Calculated properties

1. RbTaSBr4 (space group C2), neutral Br-on-S antisite, 28-atom cell: r²SCAN0 theoretical HOMO-LUMO gap 2.055 eV, net spin magnetization integrated over the cell 1 μ_B, largest local spin magnetic moment μ_spin 0.529 μ_B
2. 1T-TiS₂, titanium-site molybdenum (Mo_Ti), 1/9 substitution: LDA theoretical HOMO-LUMO gap 0.000 eV
3. In3Ga2N5 (space group Imm2), Sb substituting for N (site 3 of 3), 1 in 15: SCAN+rVV10 theoretical HOMO-LUMO gap 0.000 eV
4. monoclinic Hg₄Cd₂Se₃Te₃ (space group Cm): rev-vdW-DF2 theoretical HOMO-LUMO gap 0.018 eV
5. monoclinic Ga₂In₄PAs₅ (space group C2), indium-site titanium (Ti_In) (next to 3 As and 1 P), 1/12 substitution: HSE06 theoretical HOMO-LUMO gap 0.950 eV, net spin magnetization integrated over the cell 1 μ_B, largest local spin magnetic moment μ_spin 0.867 μ_B
6. orthorhombic SnBa₃O (space group Imma): HSE06 theoretical HOMO-LUMO gap 0.000 eV
7. orthorhombic ordered Si₀.₅Sn₀.₅ (space group Pmm2): HSE06 theoretical HOMO-LUMO gap 0.125 eV
8. rhombohedral VKS₂O₈ (space group R3̄): HSE06 theoretical HOMO-LUMO gap 3.349 eV, largest local spin magnetic moment μ_spin 1.684 μ_B